Simulation summary

## orthorhombic lead bismuth titanium oxide Pb$_{2}$Bi$_{2}$Ti$_{4}$O$_{13}$ in Imm2, orthorhombic
HSE results
calculated least direct gap: 2.43 eV
calculated band gap with spin-orbit coupling: 1.79 eV
density: 7.53 g/cm³
energy above competing phases: 53 meV/atom

## monoclinic cesium vanadium oxide CsV$_{2}$O$_{5}$ in P2$_{1}$/c, monoclinic
r2SCAN+U results
shear modulus: 18.1 GPa
Young's modulus: 44.8 GPa
Poisson ratio: 0.24
density: 3.79 g/cm³
hydrostatic bulk modulus: 23.1 GPa
universal anisotropy index: 1.3
experiment: density 3.87 g/cm³ (monoclinic)

## La2AgSi2 in C2/m
PET-OMAD-S (machine-learned potential) results
lowest optical phonon at the zone centre (negative if imaginary): 52.37 cm⁻¹

## monoclinic tantalum molybdenum selenide TaMoSe$_{4}$ in Cm, monoclinic, 2D sheet, 1L
r2SCAN+SOC results
surface ionization energy: 5.47 eV

## tetragonal yttrium palladium oxide Y$_{2}$Pd$_{2}$O$_{5}$ in P4$_{2}$/m, tetragonal
HSE results
electronic permittivity: 5.45
refractive index: 2.33
birefringence: 0.243
reflectance below the gap: 0.160
electronic polarisability: 16.0 Å³ per formula unit

## tetragonal intermetallic Hf$_{2}$CrIr in P4/mmm, tetragonal
r²SCAN results
sizes of spin moments (with spin-orbit coupling, Cr): 1.48 μB
net spin moment (with spin-orbit coupling): 1.08 μB per formula unit

## tetragonal intermetallic Sc$_{4}$Pd$_{3}$Ag in P4/mmm, tetragonal
r²SCAN results
reflectance (450 nm): 22 %
reflectance (550 nm): 39 %
reflectance (633 nm): 56 %
reflectance (650 nm): 60 %

## tetragonal barium copper oxide BaCu$_{2}$O$_{2}$ in I4$_{1}$/amd, tetragonal, O 1s
HSE results
binding energy from the valence band top: 527.99 eV

## Mg3Si4O10(OH)2 in P-1
HSE results
calculated band gap: 7.30 eV

## orthorhombic intermetallic Mn$_{2}$Au$_{3}$ in Fmmm, orthorhombic
PBEsol+DMFT results
largest lasting moment of a d shell in the paramagnet: 3.814 μB
largest instantaneous moment of a d shell: 3.910 μB

## tetragonal intermetallic Ti$_{8}$Mo$_{2}$NiPd in I4/mmm, tetragonal
HSE results
density of states within about 0.4 eV of the Fermi level: 1.000 states/eV per atom

## orthorhombic lithium scandium protactinium selenide LiScPaSe$_{4}$ in Imma, orthorhombic
r2SCAN+rVV10 results
energy above hull: 51 meV/atom
cohesive energy: 5.06 eV/atom
density: 5.35 g/cm³
formation energy with spin-orbit coupling: -1.699 eV/atom

## tetragonal titanium niobium selenide TiNbSe in P4/nmm, tetragonal
rev-vdW-DF2 results
density of states within about 0.4 eV of the Fermi level: 0.679 states/eV per atom

## monoclinic intermetallic EuZn$_{2}$Sn$_{2}$ in P2$_{1}$/m, monoclinic
r²SCAN results
states at the Fermi level: 0.19 per eV per atom

## orthorhombic tantalum titanium silicide TaTiSi$_{4}$ in F222, orthorhombic, superlattice with 1/1 periodicity
r²SCAN results
density of states within about 0.4 eV of the Fermi level: 0.266 states/eV per atom
shear modulus (Hill average): 133.1 GPa
Young's modulus (Hill average): 316.6 GPa
Poisson's ratio (Hill average): 0.190
longitudinal speed of sound in a polycrystal: 7.230 km/s
transverse speed of sound in a polycrystal: 4.474 km/s

## rhombohedral zinc molybdenum oxide ZnMo$_{2}$O$_{7}$ in R-3, rhombohedral
r²SCAN results
shear modulus: 17 GPa
Young's modulus: 39 GPa